Pr2CuGe6 [C2/m] by r2SCAN => E$_f$ -0.5 eV per atom
Al$_2$RhSr [Cmcm] by r2SCAN => E$_f$ -0.7 eV per atom
Ru$_3$Fe$_3$V$_2$ [R3m] by r2SCAN => E$_f$ -0.2 eV per atom
Fr$_6$Te$_2$SeS [P3] by optB86b-vdW (remark: doubtful: it includes the strain energy of another functional's geometry) => E$_f$ -1.0 eV per atom
Ga$_2$Pt$_3$GeSi$_3$ [Pmmn] by r2SCAN => E$_f$ -0.5 eV per atom
VTi$_4$O$_5$ [C2/m] by r2SCAN => E$_f$ -2.7 eV per atom
Pd$_3$Mg$_9$Sr [C2/m] by r2SCAN => E$_f$ -0.4 eV per atom
Pt5ZnAl2 [Cmmm] by LDA (remark: doubtful: it includes the strain energy of another functional's geometry) => E$_f$ -0.8 eV per atom
Ag$_3$PdCa [P2$_1$/m] by r2SCAN => E$_f$ -0.2 eV per atom
C$_{13}$H$_9$FO$_3$ [P$\bar{1}$] by r²SCAN+rVV10 => E$_f$ -0.3 eV per atom
Ir$_3$CoK$_4$S$_8$ [R$\bar{3}$m] by r2SCAN => E$_f$ -0.9 eV per atom
In$_2$Au$_3$AgPd$_6$ [Cm] by HSE06 => E$_f$ -0.5 eV per atom
V3Se4Te2 [P-6m2] by HSE06+D3(BJ) (remark: doubtful: it includes the strain energy of another functional's geometry) => E$_f$ -0.7 eV per atom
Pt$_5$Ba$_2$Si$_4$ [C2/m] by r2SCAN => E$_f$ -0.9 eV per atom
Sc$_3$Na$_4$SbSe$_8$ [R$\bar{3}$m] by r2SCAN => E$_f$ -1.6 eV per atom
Ga2Ge2Se5 [Pna21] by r2SCAN => E$_f$ -0.5 eV per atom
VLiTe$_3$O$_{12}$ [P2] by r2SCAN => E$_f$ -1.4 eV per atom
iron thioaluminate [Fd$\bar{3}$m] by r2SCAN => E$_f$ -1.0 eV per atom
MnRu4CuGa2 [P4/mmm] by SCAN (remark: doubtful: it includes the strain energy of another functional's geometry) => E$_f$ -0.1 eV per atom
Co$_4$TiGe$_6$ [I$\bar{4}$2m] by r2SCAN => E$_f$ -0.1 eV per atom
Sn$_3$Ru$_2$La$_3$ [C2/m] by r2SCAN => E$_f$ -0.7 eV per atom
GaBP$_2$ [Cm] by WC (remark: doubtful: it includes the strain energy of another functional's geometry) => E$_f$ -0.2 eV per atom
ScMg3Pd4BiTe3 [P-43m] by r²SCAN+rVV10 => E$_f$ -0.8 eV per atom
RbLiTiF6 [P312] by WC (remark: doubtful: it includes the strain energy of another functional's geometry) => E$_f$ -3.3 eV per atom